{"compound": "NiRh2Al3", "space_group": "P4/mmm", "method": "DFT-r2SCAN", "zz component of the Ni electric-field-gradient tensor in its principal axis system [×10²¹ V/m²]": 0.77, "electric field gradient asymmetry η at the nickel nucleus": 0.00, "size of the Ni NMR quadrupolar coupling C_Q [MHz]": 3.03, "highest-frequency Ni NQR line [MHz]": 1.52, "zz component of the Rh electric-field-gradient tensor in its principal axis system [×10²¹ V/m²]": 1.32, "electric field gradient asymmetry η at the rhodium nucleus": 0.00}
{"compound": "NaTlBeF4", "space_group": "P21/m", "method": "r2SCAN+rVV10", "zz component of the Na electric-field-gradient tensor in its principal axis system [×10²¹ V/m²]": -0.72, "electric field gradient asymmetry η at the sodium nucleus": 0.75, "size of the Na NMR quadrupolar coupling C_Q [MHz]": 1.82, "highest-frequency Na NQR line [MHz]": 0.992, "zz component of the Tl electric-field-gradient tensor in its principal axis system [×10²¹ V/m²]": 7.19, "electric field gradient asymmetry η at the thallium nucleus": 0.82}
{"compound": "RbAgSeO4", "space_group": "P63", "method": "DFT-r2SCAN", "zz component of the Se electric-field-gradient tensor in its principal axis system [×10²¹ V/m²]": -1.02, "electric field gradient asymmetry η at the selenium nucleus": 0.00}
{"compound": "YVSbO6", "space_group": "Cc", "method": "r2SCAN+U", "zz component of the Y electric-field-gradient tensor in its principal axis system [×10²¹ V/m²]": -2.72, "electric field gradient asymmetry η at the yttrium nucleus": 0.80, "zz component of the V electric-field-gradient tensor in its principal axis system [×10²¹ V/m²]": 7.25, "electric field gradient asymmetry η at the vanadium nucleus": 0.13, "size of the V NMR quadrupolar coupling C_Q [MHz]": 9.12, "highest-frequency V NQR line [MHz]": 1.95}
{"compound": "Mg3HgTe4", "space_group": "P-43m", "method": "r2SCAN+rVV10", "zz component of the Mg electric-field-gradient tensor in its principal axis system [×10²¹ V/m²]": -0.13, "electric field gradient asymmetry η at the magnesium nucleus": 0.00, "size of the Mg NMR quadrupolar coupling C_Q [MHz]": 0.623, "highest-frequency Mg NQR line [MHz]": 0.187, "zz component of the Hg electric-field-gradient tensor in its principal axis system [×10²¹ V/m²]": 0.00, "zz component of the Te electric-field-gradient tensor in its principal axis system [×10²¹ V/m²]": 17.5}
{"compound": "MnFeO4", "space_group": "P2/c", "method": "r2SCAN+U", "zz component of the Mn electric-field-gradient tensor in its principal axis system [×10²¹ V/m²]": -0.91, "electric field gradient asymmetry η at the manganese nucleus": 0.21, "size of the Mn NMR quadrupolar coupling C_Q [MHz]": 7.24, "highest-frequency Mn NQR line [MHz]": 2.15, "zz component of the Fe electric-field-gradient tensor in its principal axis system [×10²¹ V/m²]": 2.03, "electric field gradient asymmetry η at the iron nucleus": 0.92}
{"compound": "Ba5Ag4Zn", "space_group": "P4/mmm", "method": "DFT-r2SCAN", "zz component of the Zn electric-field-gradient tensor in its principal axis system [×10²¹ V/m²]": 0.79, "electric field gradient asymmetry η at the zinc nucleus": 0.00, "size of the Zn NMR quadrupolar coupling C_Q [MHz]": 2.33, "highest-frequency Zn NQR line [MHz]": 0.698}
{"compound": "AcRu2Si2", "space_group": "I4/mmm", "method": "DFT-r2SCAN", "zz component of the Si electric-field-gradient tensor in its principal axis system [×10²¹ V/m²]": 3.42, "electric field gradient asymmetry η at the silicon nucleus": 0.00}
{"compound": "La2Au2Al3", "space_group": "C2/m", "method": "DFT-r2SCAN", "zz component of the La electric-field-gradient tensor in its principal axis system [×10²¹ V/m²]": 9.46, "electric field gradient asymmetry η at the lanthanum nucleus": 0.89, "size of the La NMR quadrupolar coupling C_Q [MHz]": 47.1, "highest-frequency La NQR line [MHz]": 9.24}
{"compound": "BaSrMgS3", "space_group": "Pnma", "method": "r2SCAN+rVV10", "zz component of the Ba electric-field-gradient tensor in its principal axis system [×10²¹ V/m²]": -5.99, "electric field gradient asymmetry η at the barium nucleus": 0.09, "size of the Ba NMR quadrupolar coupling C_Q [MHz]": 34.2, "highest-frequency Ba NQR line [MHz]": 17.1, "zz component of the Sr electric-field-gradient tensor in its principal axis system [×10²¹ V/m²]": -3.07, "electric field gradient asymmetry η at the strontium nucleus": 0.95}
{"compound": "CoWTeO6", "space_group": "P21212", "method": "r2SCAN+U+rVV10", "zz component of the Co electric-field-gradient tensor in its principal axis system [×10²¹ V/m²]": -6.10, "electric field gradient asymmetry η at the cobalt nucleus": 0.37, "size of the Co NMR quadrupolar coupling C_Q [MHz]": 62.0, "highest-frequency Co NQR line [MHz]": 13.1, "zz component of the W electric-field-gradient tensor in its principal axis system [×10²¹ V/m²]": -21.3, "electric field gradient asymmetry η at the tungsten nucleus": 0.78}
{"compound": "Rb3Pu3SnSe8", "space_group": "R-3m", "method": "r2SCAN+rVV10", "zz component of the Rb electric-field-gradient tensor in its principal axis system [×10²¹ V/m²]": -5.03, "electric field gradient asymmetry η at the rubidium nucleus": 0.27, "size of the Rb NMR quadrupolar coupling C_Q [MHz]": 16.3, "highest-frequency Rb NQR line [MHz]": 8.23, "zz component of the Sn electric-field-gradient tensor in its principal axis system [×10²¹ V/m²]": -1.55, "electric field gradient asymmetry η at the tin nucleus": 0.00}
{"compound": "Ca2GeSe4", "space_group": "P21", "method": "r2SCAN+rVV10", "zz component of the Ge electric-field-gradient tensor in its principal axis system [×10²¹ V/m²]": -1.74, "electric field gradient asymmetry η at the germanium nucleus": 0.12, "size of the Ge NMR quadrupolar coupling C_Q [MHz]": 8.23, "highest-frequency Ge NQR line [MHz]": 1.37}
{"compound": "CH4O2N2", "space_group": "P212121", "method": "r2SCAN+rVV10", "zz component of the C electric-field-gradient tensor in its principal axis system [×10²¹ V/m²]": 2.99, "electric field gradient asymmetry η at the carbon nucleus": 0.29}
{"compound": "Ba2Pd5Ga3", "space_group": "Ibam", "method": "DFT-r2SCAN", "zz component of the Ba electric-field-gradient tensor in its principal axis system [×10²¹ V/m²]": -4.44, "electric field gradient asymmetry η at the barium nucleus": 0.27, "size of the Ba NMR quadrupolar coupling C_Q [MHz]": 25.3, "highest-frequency Ba NQR line [MHz]": 12.8}
{"compound": "AgGaSnSe4", "space_group": "I-4", "method": "r2SCAN+rVV10", "zz component of the Ag electric-field-gradient tensor in its principal axis system [×10²¹ V/m²]": 1.76, "electric field gradient asymmetry η at the silver nucleus": 0.00, "zz component of the Ga electric-field-gradient tensor in its principal axis system [×10²¹ V/m²]": 2.24, "electric field gradient asymmetry η at the gallium nucleus": 0.00, "size of the Ga NMR quadrupolar coupling C_Q [MHz]": 9.26, "highest-frequency Ga NQR line [MHz]": 4.63}